Calculations on CoNi₂Ge₃ (P4/mmm, no. 123) with PET-OMat-S (machine-learned potential) yield a unit cell volume of 77.67 Å³, a number of atoms in the cell of 6 and a volume per atom of 12.94 Å³.
Calculations on Nb₄AsP₃ (Pmm2, no. 25) with SevenNet-l3i5 (machine-learned potential) yield a unit cell volume (8 atoms) of 133.2 Å³.
With PBE, we obtain for Pr₃Mg₃CuAg₂ (P6̄2m, no. 189) a unit cell volume of 225.1 Å³ and a number of formula units Z of 1.
With r2SCAN+rVV10, we obtain for WSeS (P-3m1) a unit cell volume of 116.2 Å³, a number of formula units Z of 2 and a volume per atom of 19.36 Å³.
Calculations on CsCl-type CuZr with LDA yield a unit cell volume (Z = 1) of 32.68 Å³.
Calculations on SnGeO₃ (R3̄, no. 148) with HSE06 yield a unit cell volume (hexagonal axes, 30 atoms) of 485.1 Å³ and a volume per atom of 16.17 Å³.
Calculations on AlGeP (P3m1, no. 156) with optPBE-vdW yield a unit cell volume (6 atoms) of 132.2 Å³.
Calculations on CaScBi (P4/nmm, no. 129) with r2SCAN+rVV10 yield a unit cell volume of 170.2 Å³ and a number of formula units Z of 2.
With r2SCAN+rVV10, we obtain for MnTa₄C₂S₄ (R3̄m, no. 166) a unit cell volume (hexagonal axes, 33 atoms) of 493.0 Å³.
Calculations on L12-ordered Au₃Cu with r²SCAN yield a unit cell volume of 64.65 Å³ and a number of formula units Z of 1.
With PBE+D3(BJ), we obtain for WMoS4 (Pm) a unit cell volume of 103.6 Å³ and a number of formula units Z of 1.
Calculations on Ca₂MgS₃ (P3̄m1, no. 164) with r²SCAN yield a unit cell volume (6 atoms) of 127.1 Å³.
With LDA, we obtain for Mg3GeO4 (Cm) a unit cell volume of 168.1 Å³ and a number of formula units Z of 2.
With PBEsol, we obtain for zinc-blende SiGe a unit cell volume (8 atoms) of 171.6 Å³.
Calculations on YCoMnF₇ (Cc, no. 9) with r2SCAN+U yield a unit cell volume of 496.4 Å³ and a number of formula units Z of 4.
Calculations on ZnMn2TiO6 (R3) with r2SCAN+rVV10 yield a unit cell volume (hexagonal axes, 30 atoms) of 302.1 Å³ and a volume per atom of 10.07 Å³.
Calculations on Cd₄P₂Se (P6̄m2, no. 187) with r²SCAN yield a unit cell volume (7 atoms) of 194.6 Å³.
With r²SCAN, we obtain for CdHg₅Se₆ (P31m, no. 157) a unit cell volume (Z = 1) of 355.2 Å³.
With MACE-MPA-0 (machine-learned potential), we obtain for Hf₃Si₅ (P6̄2m, no. 189) a unit cell volume (Z = 1) of 132.7 Å³.
Calculations on TiO₂-B with PBE yield a unit cell volume (24 atoms) of 292.8 Å³.
Calculations on InGa₅P₆ (Cm, no. 8) with PBE yield a unit cell volume of 521.3 Å³ and a number of formula units Z of 2.
With PBEsol, we obtain for spinel MnNi₂O₄ (remark: doubtful) a unit cell volume (56 atoms) of 515.4 Å³.
Calculations on ZnIn₃AsTe₄ (P1, no. 1) with r2SCAN+rVV10 yield a unit cell volume (Z = 1) of 290.0 Å³.
With PBE, we obtain for Ag₂Ba₉S₈ (R3̄m, no. 166) a unit cell volume (hexagonal axes) of 1882 Å³ and a number of atoms in the cell of 57.
Calculations on Pb₂In₂IBr₅ (P1, no. 1) with r²SCAN yield a unit cell volume of 396.5 Å³ and a number of atoms in the cell of 10.
With r²SCAN, we obtain for Mg₂TaN₃ (C2/c, no. 15) a unit cell volume (Z = 4) of 247.4 Å³ and a volume per atom of 10.31 Å³.
Calculations on Ga₃Al₅As₈ (R3m, no. 160) with PBEsol yield a unit cell volume (hexagonal axes, 48 atoms) of 1094 Å³.
Calculations on CsKAgInCl6 (I-4m2) with PBEsol yield a unit cell volume (20 atoms) of 550.2 Å³.
Calculations on Ag5FBr4 (I4/mmm) with PET-MAD-S 1.6+D3(BJ) (machine-learned potential) yield a unit cell volume (Z = 2) of 464.5 Å³ and a volume per atom of 23.22 Å³.
With MACE-MPA-0 (machine-learned potential), we obtain for CoPtAl₂ (Imm2, no. 44) a unit cell volume (Z = 6) of 315.7 Å³.
With r²SCAN, we obtain for KCuZnO2 (C2/m) a unit cell volume (20 atoms) of 305.1 Å³.
Calculations on RbCr₅S₈ (C2/m, no. 12) with r²SCAN yield a unit cell volume of 530.9 Å³, a number of atoms in the cell of 28 and a volume per atom of 18.96 Å³.